DFT results

Crystal; Symmetry; Case; Method; Remark; Result
Na4AcO4; C2/m; -; DFT (r2SCAN); -; cell volume per atom 16.9 A^3/atom
P42/nmc ZrO2(001) on Pnma Sn2S3(001); -; -; r2SCAN+rVV10; -; "ideal work of separation 0.546 J/m^2; minimum distance across the interface d_min 2.32 Å; interfacial dipole energy -0.0376 eV"
Re₂N; P6₃/mmc; gap: HSE06, wavelength: 365, period: 100, width: 30, height: 125; Meep, on r2SCAN; -; "ER of the wire-grid polarizer (WGP) at 365 nm 43.8 dB; transmission of the wire grid at 365 nm 65 %"
SnMoS4; Cm; -; optB88-vdW; -; DOS near E_F (about ±0.2 eV) 0.356 states/eV per atom
AgInTe₂; Pna2₁; -; r2SCAN+rVV10 and r2SCAN; signs depend on the cell's orientation; "piezoelectric constant e15 0.06 C m⁻²; piezoelectric constant e24 0.06 C m⁻²; piezoelectric constant e31 0.10 C m⁻²; piezoelectric constant e32 0.10 C m⁻²; piezoelectric constant e33 -0.11 C m⁻²"
MgZn₇O₈; P3m1; oxygen self-interstitial (Oᵢ); r2SCAN with HSE06 band edges; further charges may be stable; PL FWHM (300 K, electron capture, initial charge +1) 0.39 eV
FrLiPbS2; C2/m; -; r2SCAN+rVV10; -; "V_zz(Fr) -20.5 ×10²¹ V/m²; EFG asymmetry (Fr) 0.35; V_zz(Li) -0.056 ×10²¹ V/m²; EFG asymmetry (Li) 0.89; Li NQCC (absolute value) 0.054 MHz; highest ν_NQR(Li) 0.031 MHz"
Ce₂NiF₁₀·8H₂O; P2₁/c; -; hybrid DFT (HSE06); -; theoretical E_g^dir 2.20 eV
TaVIr₂; P4/mmm; -; DFT (r2SCAN); -; "interband imaginary permittivity ε″ at 3 eV 28; interband imaginary permittivity ε″ at 5 eV 15"
NbOI3; C2; -; r2SCAN+rVV10 and r2SCAN; -; "longitudinal piezoelectric e constant maximised over direction 2.61 C m⁻²; maximum longitudinal piezoelectric strain coefficient 39.2 pC/N; highest shear-mode piezoelectric charge coefficient 37.8 pC/N; magnitude of the hydrostatic piezoelectric strain constant 24.4 pC/N; largest longitudinal piezoelectric voltage constant 197 mV m/N; largest squared thickness coupling factor 50.1 %"
monolayer TiS3 on Nb(100); -; -; r2SCAN+rVV10; the sheet didn't stay whole; "rigid work of separation 6.92 J/m^2; vertical distance between the monolayer and the surface 1.36 Å; contact work function 3.60 eV; change in E_vac after adding the 2D layer 1.18 eV"
La₂TiIr₄Si₃; P4̄m2; -; DFT (r2SCAN); -; "unscreened free-electron (Drude) plasma energy 2.92 eV; lowest bare plasma energy over all polarisations 1.86 eV; lowest plasmon frequency 16.26 eV; solar energy absorption of an opaque layer 51 %; T_vis of a 10 nm film 26 %; energy width ΔE of the hyperbolic window 0.00 eV"
Zr₈CoPd₆Au₂Pb₈; P4̄2m; -; DFT (PBEsol); -; "crystal density 10.78 g cm⁻³; E_compound − E_competing phases 100 meV per atom; DOS(E_F) 0.38 per eV per atom"
Ca₂YScSe₄; P2/m; -; DFT (r2SCAN); -; "interband imaginary permittivity ε″ at 3 eV 0.59; interband imaginary permittivity ε″ at 5 eV 6.2"
CaNi3(CO3)4; R32; at 600 K; r2SCAN+U; -; v_median of heat-carrying phonons 2.9 km s⁻¹
SrCaZnAsP; Cmc2₁; conduction-band electrons; r2SCAN+SOC; -; "Seebeck coefficient at 900 K and a carrier concentration of 1e+18 cm⁻³ -554 uV/K; Seebeck coefficient at 900 K and a carrier concentration of 1e+19 cm⁻³ -362 uV/K; Seebeck coefficient at 900 K and a carrier concentration of 1e+20 cm⁻³ -181 uV/K; Seebeck coefficient at 900 K and a carrier concentration of 1e+21 cm⁻³ -77 uV/K"